r2SCAN+rVV10 with HSE06 band edges gives Cl vacancy in Mg(NH3)2Cl2 (space group C2/m) (in equilibrium with the phases into which the crystal would decompose) (remark: The perfect crystal gains by a distortion that a defect or a carrier set off in another calculation, so it is probably unstable at 0 K, and these numbers are for the undistorted form) a ΔEf(q = +1) with the Fermi energy at the VBM of -2.59 eV, a ΔEf(q = 0) with the Fermi energy at the VBM of 2.10 eV and a ΔEf(q = -1) with the Fermi energy at the VBM of 7.67 eV.
r2SCAN with HSE06 band edges gives Si at the B position in rhombohedral AgBS2 (space group R3c) a ZPL energy for hole capture by the 0 charge state of 1.55 eV, a Franck–Condon shift for hole capture at charge 0 of 0.91 eV, a mean phonon energy Eph for capture of a hole by the 0 charge state of 25 meV, a S (Huang–Rhys, lower bound) for h⁺ capture at q = 0 of 36.9, a classical nonradiative hole-trapping barrier (defect charge 0 before capture) of 0.11 eV and a luminescence band maximum for radiative capture of a hole by the defect with charge 0 of 0.64 eV.
r2SCAN predicts that Au6InGa (space group P4/mmm) has an incompressibility of 130 GPa.
r2SCAN+rVV10 gives a KHgF3(110) (Pm-3m)/MoTe2(0001) (P63/mmc) junction a work of separation W_sep of 0.331 J m⁻², a shortest distance across the interface of 2.93 Å and an interface dipole of 0.384 eV.
r2SCAN predicts that triclinic Na2CaP2O7 (space group P-1) (remark: without LO-TO splitting) has a highest-frequency Γ mode without LO–TO splitting of 1167 cm^-1.
r2SCAN gives orthorhombic Pr4O4Se3 (space group Amm2) an elastic tensor component C44 of 47.4 GPa, an elastic tensor component C55 of 9.3 GPa and an elastic tensor component C66 of 49.5 GPa.
r2SCAN+rVV10 predicts that rhombohedral KLaTeS (space group R3m) has a conduction-band effective mass of 0.68 m₀.
r2SCAN+rVV10 gives trigonal Y3HO3ClF (space group P-3m1) a shear modulus G of 34 GPa and a Young's modulus of 84 GPa.
r2SCAN+rVV10 gives Ga6As36Te58 glass (remark: a learned potential made the glass) a mass density ρm of 5.377 g/cm3, a Young's modulus of 21.495 GPa, a mean coordination number (MCN) of 2.600, an average nearest-neighbor bond length of 2.649 Å and a ΔEf of 0.053 eV atom⁻¹.
r2SCAN+rVV10 predicts that amorphous La95Sc5 oxynitride with 19% N (remark: a learned potential made the glass) has a mass density ρm of 5.974 g/cm3, a Young's modulus of 73.025 GPa, a mean cationic coordination number ⟨CN⟩ of 5.756, an average nearest-neighbor bond length of 2.442 Å and a ΔEf of -3.153 eV atom⁻¹.
r2SCAN predicts that tetragonal CuAuGa4 (space group P4/mmm) has a 1D u_rms(Cu) at 0 K of 0.045 Å, a 1D u_rms(Au) at 0 K of 0.037 Å and a 1D u_rms(Ga) at 0 K of 0.046 Å.
r2SCAN shifted to the HSE06 gap gives orthorhombic Sm2FeN3 (space group Immm) a RI at 589 nm (along a) of 2.59, a refractive index n along [010] at λ = 589 nm of 5.34 and an index of refraction for c-polarized light (589 nm) of 5.03.